Calculated properties

Compound  Symmetry  Theory  Remark  Result
Mo2Cu  I4/mmm, no. 139  GGA-PBEsol  -  resistivity times mean free path, ρλ (mean over directions) 8.153 10⁻¹⁶ Ω m²; resistivity times mean free path, ρλ (in the basal plane) 7.953 10⁻¹⁶ Ω m²; resistivity times mean free path, ρλ (along c) 8.585 10⁻¹⁶ Ω m²; Poisson's ratio (Hill average) 0.360; longitudinal speed of sound in a polycrystal 5.720 km/s; transverse speed of sound in a polycrystal 2.678 km/s
Sc2HfCu2  P-3m1, no. 164  GGA-PBEsol  doubtful: two programs disagree under PBEsol  resistivity times mean free path, ρλ (mean over directions) 17.22 10⁻¹⁶ Ω m²; resistivity times mean free path, ρλ (in the basal plane) 16.16 10⁻¹⁶ Ω m²
Mo2Al  P-3m1, no. 164  GGA-PBEsol  -  resistivity times mean free path, ρλ (mean over directions) 9.541 10⁻¹⁶ Ω m²; resistivity times mean free path, ρλ (in the basal plane) 8.748 10⁻¹⁶ Ω m²; resistivity times mean free path, ρλ (along c) 11.65 10⁻¹⁶ Ω m²; Poisson's ratio (Hill average) 0.320; longitudinal speed of sound in a polycrystal 6.480 km/s; transverse speed of sound in a polycrystal 3.336 km/s
IrPd  P4/mmm  GGA-PBEsol  -  resistivity times mean free path, ρλ (mean over directions) 4.829 10⁻¹⁶ Ω m²; resistivity times mean free path, ρλ (in the basal plane) 4.925 10⁻¹⁶ Ω m²; resistivity times mean free path, ρλ (along c) 4.647 10⁻¹⁶ Ω m²; Poisson's ratio (Hill average) 0.304; longitudinal speed of sound in a polycrystal 5.190 km/s; transverse speed of sound in a polycrystal 2.754 km/s
MoRu2Si  P4/mmm, no. 123  GGA-PBEsol  -  resistivity times mean free path, ρλ (mean over directions) 7.886 10⁻¹⁶ Ω m²; resistivity times mean free path, ρλ (in the basal plane) 6.420 10⁻¹⁶ Ω m²; resistivity times mean free path, ρλ (along c) 14.52 10⁻¹⁶ Ω m²; Poisson's ratio (Hill average) 0.286; longitudinal speed of sound in a polycrystal 6.971 km/s; transverse speed of sound in a polycrystal 3.819 km/s